Crystal & Space group & System & Functional & Remark & Result \\
\hline
Ca2Sc3O6 & C2/m & - & r2SCAN meta-GGA & - & density of states N(E) averaged over approximately EF ± 0.4 eV 0.262 states/eV per atom; GH 86.84 GPa; modulus of elasticity (Hill average) 214.2 GPa; ν_VRH 0.233; longitudinal sound speed in the polycrystalline material 8.261 km s⁻¹; vt (polycrystal) 4.872 km s⁻¹ \\
Au5MgBaSi2 & P4/mmm & - & r2SCAN meta-GGA & - & reflectance at a wavelength of 450 nm 55 %; reflectance at a wavelength of 550 nm 56 %; reflectance at a wavelength of 633 nm 64 %; reflectance at a wavelength of 650 nm 65 % \\
U2Zr & P6/mmm & - & HSE03 & - & mean atomic volume 21 Å³ per atom \\
Th3N4 & R-3m & electron transport & r2SCAN + SOC & - & S (900 K, doping 1e+18 cm⁻³) -761 μV/K; S (900 K, doping 1e+19 cm⁻³) -563 μV/K; S (900 K, doping 1e+20 cm⁻³) -365 μV/K; S (900 K, doping 1e+21 cm⁻³) -172 μV/K \\
NiTi3Zr3Sb2 & P-62m & - & r2SCAN meta-GGA & - & E_f -0.6 eV/atom \\
CuGaCOCl4 & P-1 & (20-1) surface & r2SCAN+rVV10 & perhaps lowered by a distortion & surface formation energy 0.4 J m-2 \\
Ga2MnS4 & I-4 & - & HSE06 hybrid DFT & - & ε∞ 5.12; index of refraction 2.26; double refraction 0.013; reflectivity below the band gap 0.150; electronic part of the polarisability (αel) 21.1 Å³ per formula unit \\
In2Mg & R32 & - & N12 & doubtful & density of states N(E) averaged over approximately EF ± 0.2 eV 0.397 states/eV per atom \\